Calculated properties

DFT-r2SCAN gives monoclinic Sc12C5O (space group No. 12) a states at the Fermi level per eV per atom of its element (Sc 3d) of 0.60, a states at the Fermi level per eV per atom of its element (C 2p) of 0.045 and a states at the Fermi level per eV per atom of its element (O 2p) of 0.022.

DFT-r2SCAN gives Hf6NbIr5 (space group Cmmm) a states at the Fermi level per eV per atom of its element (Hf 5d) of 0.33, a states at the Fermi level per eV per atom of its element (Nb 4d) of 0.47 and a states at the Fermi level per eV per atom of its element (Ir 5d) of 0.51.

DFT-r2SCAN predicts that orthorhombic Ga4CaSr (space group No. 44) has a states at the Fermi level per eV per atom of its element (Sr 4d) of 0.13, a states at the Fermi level per eV per atom of its element (Ca 3d) of 0.13, a states at the Fermi level per eV per atom of its element (Ga 4s) of 0.034 and a states at the Fermi level per eV per atom of its element (Ga 4p) of 0.14.

DFT-r2SCAN predicts that MnCo2 (space group Cmcm) has a states at the Fermi level per eV per atom of its element (Mn 3d) of 0.25 and a states at the Fermi level per eV per atom of its element (Co 3d) of 0.42.